{"formula": "As2Mg2Sr", "sg": "P-3m1", "xc": "hybrid DFT (HSE06)", "hole Fermi surface complexity factor (HSE06)": 1.6, "m_h* in the lightest direction (HSE06) [mₑ]": 0.58, "m_h* in the heaviest direction (HSE06) [mₑ]": 0.61, "min[E_VB1(k) − E_VB2(k)] for the top two valence bands near the VBM (HSE06) [eV]": 0.01, "assured HSE06 complexity factor for holes": 1.6, "assured HSE06 hole DOS effective mass [mₑ]": 0.81}
{"formula": "GaPSZn", "sg": "R3m", "xc": "hybrid DFT (HSE06)", "hole Fermi surface complexity factor (HSE06)": 1.3, "m_h* in the lightest direction (HSE06) [mₑ]": 0.39, "m_h* in the heaviest direction (HSE06) [mₑ]": 2.04, "min[E_VB1(k) − E_VB2(k)] for the top two valence bands near the VBM (HSE06) [eV]": 0.06, "assured HSE06 complexity factor for holes": 1.3, "assured HSE06 hole DOS effective mass [mₑ]": 0.63}
{"formula": "AlAsBeSe", "sg": "R3m", "xc": "hybrid DFT (HSE06)", "hole Fermi surface complexity factor (HSE06)": 1.2, "m_h* in the lightest direction (HSE06) [mₑ]": 0.31, "m_h* in the heaviest direction (HSE06) [mₑ]": 2.01, "min[E_VB1(k) − E_VB2(k)] for the top two valence bands near the VBM (HSE06) [eV]": 0.16, "assured HSE06 complexity factor for holes": 1.2, "assured HSE06 hole DOS effective mass [mₑ]": 0.50}